First-principles data

r²SCAN predicts that tetragonal MnFePt6 in P4/mmm, #123 has a modulus of rigidity of 93.4 GPa, a Young's modulus of 248 GPa, a Poisson's ratio ν of 0.33, a density of 17.9 g/cc, a K of 237 GPa and a universal anisotropy index A^U of 0.43.

r²SCAN gives cubic Na2PtH6 in Fm-3m, #225 a modulus of rigidity of 18.0 GPa, a Young's modulus of 43.8 GPa, a Poisson's ratio ν of 0.22, a density of 4.28 g/cc, a K of 25.9 GPa and a universal anisotropy index A^U of 0.04.

r²SCAN+rVV10 predicts that orthorhombic CH3CsN2O in P2_12_12_1, #19 has a modulus of rigidity of 8.5 GPa, a Young's modulus of 22.9 GPa, a Poisson's ratio ν of 0.34, a density of 3.16 g/cc, a K of 23.0 GPa and a universal anisotropy index A^U of 1.2.

r²SCAN predicts that orthorhombic KBa11Ti9V3N24 in Cmm2, #35 has a modulus of rigidity of 47 GPa and a Young's modulus of 123 GPa.

r²SCAN gives LaY4Pd5 in P4/mmm a modulus of rigidity of 28.4 GPa, a Young's modulus of 77.3 GPa, a Poisson's ratio ν of 0.36, a density of 7.75 g/cc, a K of 92.0 GPa and a universal anisotropy index A^U of 0.24.

r²SCAN+rVV10 gives beta-ZrNCl a modulus of rigidity of 27 GPa and a Young's modulus of 69 GPa.

r²SCAN gives Nd7ThRu8O24 in Pmm2 a modulus of rigidity of 86 GPa and a Young's modulus of 228 GPa.

r²SCAN gives TiPd5Al4 in P4/mmm a modulus of rigidity of 57.9 GPa, a Young's modulus of 156 GPa, a Poisson's ratio ν of 0.35, a density of 7.88 g/cc, a K of 169 GPa and a universal anisotropy index A^U of 1.4.